r2SCAN run on TaV4W in F-43m finished: plasma energy ħω_p = 3.4 eV, ⟨v_F²⟩^(1/2) = 0.55 ×10⁶ m/s, logarithmic average phonon frequency ω_log = 26 meV, root-mean-square phonon energy ħω_2 weighted by electron–phonon coupling = 31 meV, electron-phonon coupling constant λ times mean square phonon energy = 100 meV², λ-weighted median phonon energy = 31 meV
r2SCAN run on Zr3O in R32 finished: plasma energy ħω_p along a = 1.4 eV, c-axis plasma frequency = 2.2 eV
PBEsol + SOC run on LuZnSn2 in P4/nmm finished: plasma energy ħω_p along a = 5.6 eV, c-axis plasma frequency = 4.3 eV
r2SCAN run on TbNiAl2 in Cmcm finished: plasma energy ħω_p = 3.9 eV, ⟨v_F²⟩^(1/2) = 0.51 ×10⁶ m/s, logarithmic average phonon frequency ω_log = 18 meV, root-mean-square phonon energy ħω_2 weighted by electron–phonon coupling = 24 meV, electron-phonon coupling constant λ times mean square phonon energy = 150 meV², λ-weighted median phonon energy = 19 meV
r2SCAN run on Y2MgGe2 in P4/mbm finished: plasma energy ħω_p = 2.7 eV, ⟨v_F²⟩^(1/2) = 0.51 ×10⁶ m/s, logarithmic average phonon frequency ω_log = 18 meV, root-mean-square phonon energy ħω_2 weighted by electron–phonon coupling = 20 meV, electron-phonon coupling constant λ times mean square phonon energy = 74 meV², λ-weighted median phonon energy = 19 meV
r2SCAN run on Mg2Ni3Al in R-3m finished: plasma energy ħω_p along a = 3.4 eV, c-axis plasma frequency = 5.0 eV
r2SCAN run on Ir2Si in Pnma finished: plasma energy ħω_p along a = 3.5 eV, plasma frequency along the b axis = 3.4 eV, c-axis plasma frequency = 2.9 eV
PBEsol + SOC run on CoPtO2 in R-3m finished: plasma energy ħω_p = 4.4 eV, ⟨v_F²⟩^(1/2) = 0.89 ×10⁶ m/s, logarithmic average phonon frequency ω_log = 17 meV, root-mean-square phonon energy ħω_2 weighted by electron–phonon coupling = 22 meV, electron-phonon coupling constant λ times mean square phonon energy = 27 meV², λ-weighted median phonon energy = 16 meV
r2SCAN run on Ni2ZnAl in P4/mmm finished: plasma energy ħω_p along a = 6.3 eV, c-axis plasma frequency = 6.3 eV
r2SCAN run on Nb2C in Pnma finished: plasma energy ħω_p = 2.2 eV, ⟨v_F²⟩^(1/2) = 0.37 ×10⁶ m/s, logarithmic average phonon frequency ω_log = 26 meV, root-mean-square phonon energy ħω_2 weighted by electron–phonon coupling = 36 meV, electron-phonon coupling constant λ times mean square phonon energy = 230 meV², λ-weighted median phonon energy = 24 meV
r2SCAN run on SrRh2Sn2 in P4/nmm finished: plasma energy ħω_p = 3.6 eV, ⟨v_F²⟩^(1/2) = 0.49 ×10⁶ m/s, N_↑(EF) + N_↓(EF) = 0.46 per eV per atom, λ = 0.40, λtr = 0.40, median phonon energy weighted by α_tr²F(ω)/ω = 9.1 meV
r2SCAN run on ZrMoGe in Pnma finished: plasma energy ħω_p = 3.0 eV, ⟨v_F²⟩^(1/2) = 0.39 ×10⁶ m/s, logarithmic average phonon frequency ω_log = 20 meV, root-mean-square phonon energy ħω_2 weighted by electron–phonon coupling = 22 meV, electron-phonon coupling constant λ times mean square phonon energy = 160 meV², λ-weighted median phonon energy = 21 meV